Calculated properties

Compound & Symmetry & System & Theory & Remark & Result \\
\hline
NaLuRhSb & P-43m & - & mBEEF & - & D(E) averaged from about 0.4 eV below to about 0.4 eV above E$_{F}$ 0.344 states/eV per atom \\
orthorhombic PdTe$_{2}$ & Pnma, orthorhombic & - & DFT-r2SCAN & - & D(E) averaged from about 0.4 eV below to about 0.4 eV above E$_{F}$ 0.429 states/eV per atom \\
Hf3Ti2NbO10 & Cm & neutral Hf vacancy (site 1 of 3), 48-atom cell & DFT-HSE06 & - & D(E) averaged from about 0.4 eV below to about 0.4 eV above E$_{F}$ 0.022 states/eV per atom; spin polarization around the Fermi energy 70.86 %; total magnetization of the cell 5 μB; maximum site-projected spin moment 0.732 μB \\
orthorhombic Ta$_{3}$Nb$_{3}$MoW$_{2}$Mn$_{3}$ & Imm2, orthorhombic & - & DFT-r2SCAN & - & D(E) averaged from about 0.4 eV below to about 0.4 eV above E$_{F}$ 0.634 states/eV per atom; highest zone-center phonon frequency of the computed cell 255.2 cm⁻¹; ΔH$_{mix}$ relative to TaNbMoMn (F$\bar{4}$3m) and TaNbWMn (F$\bar{4}$3m) -0.431 meV/atom \\
trigonal Ga$_{5}$Sb$_{3}$N$_{7}$As & P3m1, trigonal & - & DFT-HSE06 & - & D(E) averaged from about 0.4 eV below to about 0.4 eV above E$_{F}$ 0.254 states/eV per atom \\
monoclinic La$_{2}$NiAg & P2$_{1}$/m, monoclinic & neutral La self-interstitial (La$_{i}$), 32-atom simulation cell & DFT-r2SCAN & - & D(E) averaged from about 0.4 eV below to about 0.4 eV above E$_{F}$ 0.839 states/eV per atom \\
orthorhombic Cu$_{2}$HgGeS$_{2}$Te$_{2}$ & Fmm2, orthorhombic & - & HSE03 & doubtful: the average over energy may be far from the value at the Fermi level itself, and can even change the other way & D(E) averaged from about 0.4 eV below to about 0.4 eV above E$_{F}$ 0.046 states/eV per atom \\
rhombohedral ZrTi$_{3}$Te$_{8}$ & R$\bar{3}$m, rhombohedral & [1$\bar{1}$00] axis strained by -1.5%, remaining dimensions unchanged & rVV10 & - & D(E) averaged from about 0.4 eV below to about 0.4 eV above E$_{F}$ 0.517 states/eV per atom; strain energy 1.248 meV/atom; uniaxial stress (+ tensile, − compressive) -1.062 GPa \\
monoclinic Ca$_{2}$Ag$_{7}$AuP$_{4}$ & Pm, monoclinic & - & DFT-HSE06 & - & D(E) averaged from about 0.4 eV below to about 0.4 eV above E$_{F}$ 0.102 states/eV per atom \\
VPdTe$_{4}$ & - & substitutional Cr impurity at the vanadium site (Cr$_{V}$) in a sheet, 1 of 6 replaced & DFT-PBEsol & - & D(E) averaged from about 0.4 eV below to about 0.4 eV above E$_{F}$ 0.608 states/eV per atom; spin polarization around the Fermi energy 16.09 %; total magnetization of the cell 4.916 μB; maximum site-projected spin moment 2.141 μB \\
Ca3Ni6Cu2Al & C2/m & neutral Ca vacancy (16-fold site), 36-atom cell & DFT-HSE06 & - & D(E) averaged from about 0.4 eV below to about 0.4 eV above E$_{F}$ 0.357 states/eV per atom \\
orthorhombic CoNi$_{3}$Ge$_{2}$Si$_{2}$ & Amm2, orthorhombic & neutral H interstitial defect (H$_{i}$), 32-atom simulation cell & GAM & - & D(E) averaged from about 0.4 eV below to about 0.4 eV above E$_{F}$ 0.275 states/eV per atom \\
trigonal Ti$_{3}$WAl$_{2}$C$_{2}$ & P3m1, trigonal & neutral Al-on-C antisite (AlC) (next to 6 Ti), 32-atom simulation cell & r²SCAN+SOC & - & D(E) averaged from about 0.4 eV below to about 0.4 eV above E$_{F}$ 0.439 states/eV per atom \\
orthorhombic MnSi$_{6}$ & Cmcm, orthorhombic & with the lattice vectors of MnAl$_{6}$ & TM & - & D(E) averaged from about 0.4 eV below to about 0.4 eV above E$_{F}$ 0.547 states/eV per atom; spin polarization around the Fermi energy 3.00 %; maximum site-projected spin moment 1.949 μB \\
Ti4CoNi3Si4 & Pm & -4.5% uniaxial strain along [010], other dimensions held & mBEEF & - & D(E) averaged from about 0.4 eV below to about 0.4 eV above E$_{F}$ 0.539 states/eV per atom \\
tetragonal Mg$_{3}$ScNi$_{4}$ & P4/mmm, tetragonal & neutral vacancy on the Ni sublattice (VNi) (next to 8 Mg and 6 Ni), 32-atom simulation cell & DFT-PBEsol & doubtful: the average over energy may be far from the value at the Fermi level itself, and can even change the other way & D(E) averaged from about 0.4 eV below to about 0.4 eV above E$_{F}$ 0.536 states/eV per atom \\
Y8Si5As & I-4 & - & GAM & - & D(E) averaged from about 0.4 eV below to about 0.4 eV above E$_{F}$ 0.590 states/eV per atom \\
monoclinic Ge$_{4}$Si$_{11}$C & Pm, monoclinic & - & DFT-HSE06 & - & D(E) averaged from about 0.4 eV below to about 0.4 eV above E$_{F}$ 0.031 states/eV per atom \\
Sc4CSe3 & I4/mmm & - & BLYP & - & D(E) averaged from about 0.4 eV below to about 0.4 eV above E$_{F}$ 0.447 states/eV per atom \\
trigonal V$_{2}$Mo$_{2}$SeTe$_{7}$ & P3m1, trigonal & - & DFT (LDA) & - & D(E) averaged from about 0.4 eV below to about 0.4 eV above E$_{F}$ 0.457 states/eV per atom; spin polarization around the Fermi energy -6.90 %; maximum site-projected spin moment 0.670 μB \\
CdI2-type ZrTe$_{2}$ & - & substitutional Ca impurity at the Zr site (CaZr), 1 of 9 replaced & rev-vdW-DF2 & doubtful & D(E) averaged from about 0.4 eV below to about 0.4 eV above E$_{F}$ 0.317 states/eV per atom \\
ZrPdSn & P63/mmc & neutral Pd-on-Sn antisite, 36-atom cell & HSE03 & - & D(E) averaged from about 0.4 eV below to about 0.4 eV above E$_{F}$ 0.446 states/eV per atom \\
tetragonal CaIrGa$_{3}$ & I4mm, tetragonal & neutral vacancy on the Ga sublattice (VGa) (8-fold site), 25-atom simulation cell & OFR2 & - & D(E) averaged from about 0.4 eV below to about 0.4 eV above E$_{F}$ 0.488 states/eV per atom \\
CaPd4Ga6 & P-6m2 & - & DFT-r2SCAN & - & D(E) averaged from about 0.4 eV below to about 0.4 eV above E$_{F}$ 0.332 states/eV per atom \\